At the rev-vdW-DF2 level, rock-salt GeS shows a unit cell volume (8 atoms) of 158.4 Å³.

According to DFT (r2SCAN), A15 V3Au has a cell volume V of 116.5 Å³, a number of formula units Z of 2 and a volume per atom of 14.56 Å³.

According to DFT (r2SCAN), RhAg2CuAl4 (space group P3m1) has a unit-cell volume of 124.6 Å³, a number of atoms in the cell of 8 and a volume per atom of 15.58 Å³.

According to PBE+D3(BJ), MoReS4 (space group Cm) has a unit cell volume (12 atoms) of 204.6 Å³ and a volume per atom of 17.05 Å³.

At the MACE-MPA-0 (machine-learned potential) level, Nb4B2SnS (space group P-6m2) shows a conventional cell volume of 120.6 Å³, a number of atoms in the cell of 8 and a volume per atom of 15.08 Å³.

At the r²SCAN+D3(BJ) level, Zn2AlNO2 (space group Cmc21) shows a unit cell volume (Z = 4) of 267.8 Å³.

At the r²SCAN+rVV10 level, NaSc6RuI12 (space group R3) shows a unit cell volume (hexagonal axes) of 2140 Å³, a number of atoms in the cell of 60 and a volume per atom of 35.66 Å³.

According to DFT-PBEsol, TiTaNi2Si2 (space group Amm2) has a conventional cell volume (Z = 2) of 160.4 Å³ and a volume per atom of 13.36 Å³.